Calculated properties

* CePaRb2S4 (space group P2/m, #10): r²SCAN+rVV10 hull distance 40 meV/atom, cohesive energy E_c 5.05 eV/atom, Fermi-level density of states 0.42 per eV per atom, unrenormalised electronic heat capacity coefficient 7.92 mJ/(mol K²), ρ 4.85 g/cm^3, formation energy per atom including spin-orbit coupling -1.901 eV/atom
* Cu5Ge (space group R32, #155): r²SCAN hull distance 9 meV/atom, cohesive energy E_c 3.88 eV/atom, Fermi-level density of states 0.29 per eV per atom, unrenormalised electronic heat capacity coefficient 4.08 mJ/(mol K²), ρ 9.00 g/cm^3
* CaFe2Al2B (space group P4/mmm): r²SCAN hull distance 126 meV/atom, cohesive energy E_c 4.31 eV/atom, Fermi-level density of states 0.45 per eV per atom, unrenormalised electronic heat capacity coefficient 6.30 mJ/(mol K²), ρ 3.97 g/cm^3
* Ba4Cu (space group I4/m, #87): r²SCAN hull distance 61 meV/atom, cohesive energy E_c 2.36 eV/atom, Fermi-level density of states 0.90 per eV per atom, unrenormalised electronic heat capacity coefficient 10.60 mJ/(mol K²), ρ 4.12 g/cm^3
* Pd13Rh2 (space group P-1, #2): r²SCAN hull distance 22 meV/atom, cohesive energy E_c 4.26 eV/atom, Fermi-level density of states 0.98 per eV per atom, unrenormalised electronic heat capacity coefficient 34.5 mJ/(mol K²), ρ 11.83 g/cm^3
* CrLi2Se4V (space group P2/m, #10): r²SCAN hull distance 17 meV/atom, cohesive energy E_c 3.80 eV/atom, Fermi-level density of states 0.05 per eV per atom, unrenormalised electronic heat capacity coefficient 0.96 mJ/(mol K²), ρ 4.81 g/cm^3
* Ca3RhSr (space group P-1, #2): r²SCAN hull distance 37 meV/atom, cohesive energy E_c 2.90 eV/atom, Fermi-level density of states 0.62 per eV per atom, unrenormalised electronic heat capacity coefficient 7.25 mJ/(mol K²), ρ 2.87 g/cm^3
* NiCu5 (space group C2/m): r²SCAN hull distance 17 meV/atom, cohesive energy E_c 4.00 eV/atom, Fermi-level density of states 0.40 per eV per atom, unrenormalised electronic heat capacity coefficient 5.64 mJ/(mol K²), ρ 9.28 g/cm^3
* Ba5Rh2Zn5 (space group C2/m, #12): r²SCAN hull distance 60 meV/atom, cohesive energy E_c 2.63 eV/atom, Fermi-level density of states 0.58 per eV per atom, unrenormalised electronic heat capacity coefficient 16.3 mJ/(mol K²), ρ 5.46 g/cm^3
* In2TiZr (space group P4/mmm, #123): r²SCAN hull distance 0.0 meV/atom, cohesive energy E_c 4.15 eV/atom, Fermi-level density of states 0.62 per eV per atom, unrenormalised electronic heat capacity coefficient 5.84 mJ/(mol K²), ρ 7.41 g/cm^3
* AlPd2Sr (space group P63/mmc, #194): r²SCAN hull distance 23 meV/atom, cohesive energy E_c 4.17 eV/atom, Fermi-level density of states 0.42 per eV per atom, unrenormalised electronic heat capacity coefficient 3.96 mJ/(mol K²), ρ 6.18 g/cm^3
* Ca2IrPdSn4 (space group Amm2, #38): r²SCAN hull distance 9 meV/atom, cohesive energy E_c 4.20 eV/atom, Fermi-level density of states 0.37 per eV per atom, unrenormalised electronic heat capacity coefficient 6.88 mJ/(mol K²), ρ 7.81 g/cm^3, formation energy per atom including spin-orbit coupling -0.640 eV/atom
* TlAg2CaF8 (space group P2/m): r²SCAN hull distance 29 meV/atom, cohesive energy E_c 3.65 eV/atom, Fermi-level density of states 0.30 per eV per atom, unrenormalised electronic heat capacity coefficient 8.5 mJ/(mol K²), ρ 6.17 g/cm^3, formation energy per atom including spin-orbit coupling -2.233 eV/atom
* F8HgSr2 (space group Immm, #71): r²SCAN hull distance 41 meV/atom, cohesive energy E_c 3.76 eV/atom, Fermi-level density of states 0.55 per eV per atom, unrenormalised electronic heat capacity coefficient 14.3 mJ/(mol K²), ρ 5.99 g/cm^3, formation energy per atom including spin-orbit coupling -2.768 eV/atom
* Br6CuRh (space group C2/m, #12): r²SCAN+rVV10 hull distance 73 meV/atom, cohesive energy E_c 2.72 eV/atom, Fermi-level density of states 0.60 per eV per atom, unrenormalised electronic heat capacity coefficient 11.28 mJ/(mol K²), ρ 5.21 g/cm^3
* SeTe3 (space group P4/mmm, #123): r²SCAN+rVV10 hull distance 128 meV/atom, cohesive energy E_c 2.44 eV/atom, Fermi-level density of states 0.52 per eV per atom, unrenormalised electronic heat capacity coefficient 4.92 mJ/(mol K²), ρ 6.52 g/cm^3, formation energy per atom including spin-orbit coupling 0.106 eV/atom
* In5Ni2Ti4 (space group P2/m, #10): r²SCAN hull distance 19 meV/atom, cohesive energy E_c 3.96 eV/atom, Fermi-level density of states 0.37 per eV per atom, unrenormalised electronic heat capacity coefficient 9.7 mJ/(mol K²), ρ 7.40 g/cm^3
* Cd4CsSb3 (space group P4/mmm, #123): r²SCAN+rVV10 hull distance 1 meV/atom, cohesive energy E_c 2.09 eV/atom, Fermi-level density of states 0.07 per eV per atom, unrenormalised electronic heat capacity coefficient 1.36 mJ/(mol K²), ρ 6.20 g/cm^3, formation energy per atom including spin-orbit coupling -0.277 eV/atom
* CuNi2Zn9 (space group P-1, #2): r²SCAN hull distance 76 meV/atom, cohesive energy E_c 2.31 eV/atom, Fermi-level density of states 0.24 per eV per atom, unrenormalised electronic heat capacity coefficient 6.8 mJ/(mol K²), ρ 8.26 g/cm^3
* Sc5Sn6Zr5 (space group Amm2, #38): r²SCAN hull distance 20 meV/atom, cohesive energy E_c 4.93 eV/atom, Fermi-level density of states 0.46 per eV per atom, unrenormalised electronic heat capacity coefficient 17.3 mJ/(mol K²), ρ 6.36 g/cm^3, formation energy per atom including spin-orbit coupling -0.674 eV/atom
* Mg3ZnIn (space group C2/m): r²SCAN hull distance 62 meV/atom, cohesive energy E_c 1.87 eV/atom, Fermi-level density of states 0.33 per eV per atom, unrenormalised electronic heat capacity coefficient 3.90 mJ/(mol K²), ρ 4.06 g/cm^3
* MnPt3 (space group P63/mmc, #194): r²SCAN hull distance 39 meV/atom, cohesive energy E_c 5.54 eV/atom, Fermi-level density of states 0.70 per eV per atom, unrenormalised electronic heat capacity coefficient 6.56 mJ/(mol K²), ρ 17.76 g/cm^3, formation energy per atom including spin-orbit coupling -0.455 eV/atom
* CoNiPt6 (space group P4/mmm, #123): r²SCAN hull distance 7 meV/atom, cohesive energy E_c 5.54 eV/atom, Fermi-level density of states 1.16 per eV per atom, unrenormalised electronic heat capacity coefficient 21.76 mJ/(mol K²), ρ 18.61 g/cm^3, formation energy per atom including spin-orbit coupling -0.099 eV/atom
* BaO12Pd3Rh4 (space group Im-3, #204): r²SCAN hull distance 60 meV/atom, cohesive energy E_c 4.53 eV/atom, Fermi-level density of states 0.50 per eV per atom, unrenormalised electronic heat capacity coefficient 23.6 mJ/(mol K²), ρ 8.02 g/cm^3
* Gd3NiSi2 (space group Pnma, #62): r²SCAN hull distance 0.0 meV/atom, cohesive energy E_c 5.10 eV/atom, Fermi-level density of states 0.45 per eV per atom, unrenormalised electronic heat capacity coefficient 6.42 mJ/(mol K²), ρ 7.25 g/cm^3; vs measured: density = 7.27 g/cm³ (X-ray density, X-ray diffraction)
* CrSe4SnZn (space group Imma, #74): r²SCAN hull distance 81 meV/atom, cohesive energy E_c 3.25 eV/atom, Fermi-level density of states 0.38 per eV per atom, unrenormalised electronic heat capacity coefficient 6.23 mJ/(mol K²), ρ 5.61 g/cm^3, formation energy per atom including spin-orbit coupling -0.628 eV/atom
* In3Se (space group R-3m): r²SCAN+rVV10 hull distance 50 meV/atom, cohesive energy E_c 2.94 eV/atom, Fermi-level density of states 0.35 per eV per atom, unrenormalised electronic heat capacity coefficient 3.32 mJ/(mol K²), ρ 6.73 g/cm^3
* AuFeNi2 (space group Pmmm, #47): r²SCAN hull distance 78 meV/atom, cohesive energy E_c 4.36 eV/atom, Fermi-level density of states 0.48 per eV per atom, unrenormalised electronic heat capacity coefficient 4.52 mJ/(mol K²), ρ 12.07 g/cm^3, formation energy per atom including spin-orbit coupling -0.024 eV/atom
* AgAu2Pd6 (space group C2/m, #12): r²SCAN hull distance 7 meV/atom, cohesive energy E_c 3.88 eV/atom, Fermi-level density of states 0.98 per eV per atom, unrenormalised electronic heat capacity coefficient 20.79 mJ/(mol K²), ρ 13.39 g/cm^3, formation energy per atom including spin-orbit coupling -0.070 eV/atom
* AlTe2Zr6 (space group P-62m, #189): r²SCAN hull distance 5 meV/atom, cohesive energy E_c 5.33 eV/atom, Fermi-level density of states 0.76 per eV per atom, unrenormalised electronic heat capacity coefficient 16.11 mJ/(mol K²), ρ 6.92 g/cm^3, formation energy per atom including spin-orbit coupling -0.630 eV/atom
* AgAuCa (space group Pnma, #62): r²SCAN hull distance 0.0 meV/atom, cohesive energy E_c 3.37 eV/atom, Fermi-level density of states 0.36 per eV per atom, unrenormalised electronic heat capacity coefficient 2.55 mJ/(mol K²), ρ 8.53 g/cm^3, formation energy per atom including spin-orbit coupling -0.581 eV/atom
* BiPdSr (space group P-6m2, #187): r²SCAN+rVV10 hull distance 24 meV/atom, cohesive energy E_c 3.79 eV/atom, Fermi-level density of states 0.45 per eV per atom, unrenormalised electronic heat capacity coefficient 3.15 mJ/(mol K²), ρ 8.15 g/cm^3, formation energy per atom including spin-orbit coupling -0.798 eV/atom